Compound & Symmetry & Theory & Result \\
\hline
potassium carbide KC9 & C2/m & r2SCAN+rVV10 & conventional cell volume (Z = 4) 505.6 Å³ \\
TaVOs & P-3m1 & r2SCAN & cell volume V (6 atoms) 90.00 Å³ \\
HfSc intermetallic & Cmmm & MS2 & conventional cell volume 90.73 Å³; number of atoms in the cell 4 \\
FePdSbO6 & P-31c & r2SCAN+U & volume of the unit cell 195.8 Å³; number of formula units Z 2; volume per atom 10.88 Å³ \\